crystal	symmetry	case	method	Sommerfeld coefficient [mJ/(mol K²)]
Mg3Co4Ga	P4/mmm	-	PBEsol+DMFT	34.640
trigonal CoPt4Cu3	P3m1	-	PBEsol+DMFT	80.16
VTiSiC3	P3m1	-	PBEsol+DMFT	8.034
Sc4Rh2Ga	R-3m	-	PBEsol+DMFT	10.500
hexagonal Fe6BGe2	P-62m	-	PBEsol+DMFT	252.00
tetragonal Sr2TiNbO6	I4/m	ε_[110] = +1%, uniaxial	PBEsol+DMFT	7.87
tetragonal RuPd3Ge2Si2	P4mm	+1.5% (001) biaxial strain, out-of-plane dimension fixed	PBEsol+DMFT	19.272
orthorhombic LaCoRh	Imma	lattice fixed to that of LaIrRh	PBEsol+DMFT	12.711